DFT results

- GdH2Cl in R-3m: r2SCAN+rVV10 mean electron effective mass 4.00 electron masses
- β-PdCl2 in R-3: r2SCAN+rVV10 mean electron effective mass 2.20 electron masses
- triclinic GaInSe2Te2 in No. 1: PBEsol mean electron effective mass 0.15 electron masses
- cubic FeNbP in No. 216: LDA mean electron effective mass 0.27 electron masses
- orthorhombic O7RhSbY2 in No. 74: r2SCAN mean electron effective mass 0.83 electron masses
- rhombohedral F8HgK6 in No. 148: r2SCAN mean electron effective mass 1.10 electron masses
- Zn5S2Se2Te in R3m: SG4 (remark: doubtful: the gap is so narrow that the bands may be inverted) mean electron effective mass 0.11 electron masses
- triclinic CaMn2O4 in No. 2: r2SCAN+U mean electron effective mass 1.50 electron masses
- cubic Ca6Te8Th in No. 225: r2SCAN+rVV10 mean electron effective mass 0.46 electron masses
- monoclinic Cl5FeI in No. 15: r2SCAN+U+rVV10 mean electron effective mass 1.50 electron masses
- CdIBr in P3m1: r2SCAN+rVV10 mean electron effective mass 0.28 electron masses
- Na4Br3I in I-42m: r2SCAN+D3(BJ)-ATM mean electron effective mass 0.40 electron masses
- rhombohedral CeK4Pu3S8 in No. 166: r2SCAN+rVV10 mean electron effective mass 21.00 electron masses
- monoclinic AgNb3O8 in No. 8: r2SCAN mean electron effective mass 1.20 electron masses
- rhombohedral CoO6Sc2Ti in No. 146: r2SCAN+U mean electron effective mass 6.90 electron masses
- trigonal GeS2Se2Zr in No. 164: TASK mean electron effective mass 0.39 electron masses